We ran r2SCAN meta-GGA on MnGaGe [P4/nmm] (-2.4% biaxial strain in the (100) plane) and found that its lowest optical phonon at the zone centre (negative if imaginary) is 90.27 cm⁻¹.
When orthorhombic CdSnAsP [I212121] is calculated with r2SCAN+SOC (remark: The undoped crystal's own electrons and holes change the coefficient by 10 μV/K or more up to 10¹⁸ per cm³ at 600 K and up to 10¹⁹ at 900 K, and the second set's often at heavier doping and lower temperature too. Those values, of which some even have their sign reversed, hang on the gap, and on giving electrons and holes the same relaxation time. r2SCAN usually makes a gap too narrow. HSE06 gives these bands a gap of 0.75 eV), the undoped conductivity over relaxation time (a, 300 K) is 0.00052 ×10¹⁸ per Ω m s, the undoped conductivity over relaxation time (a, 600 K) is 0.067 ×10¹⁸ per Ω m s, the undoped conductivity over relaxation time (a, 900 K) is 0.42 ×10¹⁸ per Ω m s, the undoped conductivity over relaxation time (b, 300 K) is 0.00046 ×10¹⁸ per Ω m s, the undoped conductivity over relaxation time (b, 600 K) is 0.061 ×10¹⁸ per Ω m s and the undoped conductivity over relaxation time (b, 900 K) is 0.38 ×10¹⁸ per Ω m s.
When MgHg2 [I4/mmm] is calculated with r2SCAN meta-GGA, the density is 10.84 g/cm³, the energy above competing phases is 19 meV/atom, the cohesive energy is 1.01 eV/atom and the states at Fermi level is 0.25 per eV per atom.
When calcium metagermanate perovskite [Pnma] is calculated with r2SCAN meta-GGA, the field gradient Vzz (Ca) is -2.27 ×10²¹ V/m², the field gradient's asymmetry (Ca) is 0.76, the quadrupole coupling size (Ca) is 2.24 MHz, the highest NQR line (Ca) is 0.450 MHz, the field gradient Vzz (Ge) is 0.37 ×10²¹ V/m² and the field gradient's asymmetry (Ge) is 0.55.